According to DFT-LDA, Cd₃MgSeSTe₂ [No. 8] has a conventional cell volume of 464.8 Å³, a number of formula units Z of 2 and a volume per atom of 29.05 Å³. At the DFT (PBE) level, CdAg₂SiSe₄ [No. 42] shows a unit cell volume of 871.6 Å³ and a number of formula units Z of 4. At the r2SCAN+U+rVV10 level, TiInK₂I₆ [No. 1] shows a conventional cell volume (Z = 1) of 418.1 Å³. According to r2SCAN meta-GGA, Rh₆Mo₃V [No. 11] has a conventional cell volume of 282.0 Å³ and a number of atoms in the cell of 20. According to DFT (PBE), Ge3B4O8S4 [P1] has a unit-cell volume (19 atoms) of 524.4 Å³. At the rev-vdW-DF2 level, ZrSi₃C₂Ge₂ [No. 156] shows a unit-cell volume of 121.7 Å³ and a number of formula units Z of 1. According to r2SCAN meta-GGA, half-Heusler CoNbGe has a conventional cell volume (12 atoms) of 182.0 Å³. At the r2SCAN meta-GGA level, Ni₆PdAgLa₄As₈ [No. 121] shows a unit cell volume of 714.1 Å³ and a number of formula units Z of 2. According to PET-OMAD-S (machine-learned potential), Ge2BiSb3Te4Se4 [Cm] has a volume of the conventional unit cell of 814.0 Å³ and a number of formula units Z of 2. According to DFT (PBEsol), Ti4PdAu [Cmmm] has a conventional cell volume of 192.9 Å³, a number of formula units Z of 2 and a volume per atom of 16.08 Å³. According to MACE-MPA-0 (machine-learned potential), Al₃Ti₂Zr₃ [No. 5] has a cell volume V of 301.8 Å³ and a number of formula units Z of 2. At the MACE-MPA-0 (machine-learned potential) level, SbCrN [No. 129] shows a cell volume V (6 atoms) of 94.46 Å³. At the r2SCAN meta-GGA level, Hf₂ZrPb₃O₉ [No. 65] shows a unit cell volume of 424.3 Å³, a number of atoms in the cell of 30 and a volume per atom of 14.14 Å³. According to DFT-LDA, Ni₂PdIrSi₄ [No. 6] has a conventional cell volume of 102.9 Å³ and a number of formula units Z of 1. According to r2SCAN meta-GGA, LiLaC₂O₆ [No. 15] has a volume of the unit cell of 452.8 Å³, a number of formula units Z of 4 and a volume per atom of 11.32 Å³. At the r2SCAN meta-GGA level, ZrTiO4 [Cmmm] shows a cell volume V (12 atoms) of 139.4 Å³. At the GFN1-xTB (tight binding) level, ε-titanium(II) oxide shows a cell volume V (Z = 3) of 60.54 Å³. At the r2SCAN meta-GGA level, Fe₄HfP₁₂ [No. 204] shows a volume of the conventional unit cell of 458.7 Å³ and a number of formula units Z of 2. According to r2SCAN meta-GGA, Hg₂Mg₂S₃Te [No. 160] has a volume of the unit cell (hexagonal axes) of 645.4 Å³ and a number of formula units Z of 3. At the r2SCAN meta-GGA level, Li2CdF6 [Fm-3m] shows a unit cell volume (36 atoms) of 469.7 Å³ and a volume per atom of 13.05 Å³. At the HISS level, RuCaN [No. 131] shows a unit-cell volume of 92.61 Å³, a number of atoms in the cell of 6 and a volume per atom of 15.43 Å³. At the DFT (PBE) level, zincblende boron monophosphide shows a volume of the unit cell (Z = 4) of 93.97 Å³ and a volume per atom of 11.75 Å³. At the r2SCAN meta-GGA level, LuK₃Si₂O₇ [No. 194] shows a unit-cell volume of 396.5 Å³ and a number of formula units Z of 2. At the r2SCAN meta-GGA level, CeRh3B2 [P6/mmm] shows a volume of the conventional unit cell of 79.92 Å³, a number of atoms in the cell of 6 and a volume per atom of 13.32 Å³. According to N12, ordered ScHf₁.₅Zr₁.₅N₄ [No. 69] has a unit cell volume (64 atoms) of 723.0 Å³ and a volume per atom of 11.30 Å³. At the r2SCAN meta-GGA level, WCu₂O₄ [No. 2] shows a conventional cell volume of 350.6 Å³ and a number of atoms in the cell of 28. According to r2SCAN+rVV10, LiBeBi [Pnma] has a unit-cell volume (Z = 4) of 227.4 Å³. At the r2SCAN meta-GGA level, K₃NbOHF₇ [No. 15] shows a unit cell volume (Z = 4) of 831.5 Å³. At the MS-B86bl level, L12 Pd₃Pt [No. 221] shows a cell volume (Z = 1) of 58.93 Å³. According to r2SCAN meta-GGA, Ti2Co3In [P4/mmm] has a cell volume V of 83.70 Å³ and a number of atoms in the cell of 6. At the MACE-MPA-0+D3(BJ) (machine-learned potential) level, B4 zinc monoxide shows a conventional cell volume (4 atoms) of 48.62 Å³ and a volume per atom of 12.16 Å³. According to r2SCAN meta-GGA, TlSn2F5 [P3] has a volume of the conventional unit cell (Z = 3) of 473.3 Å³.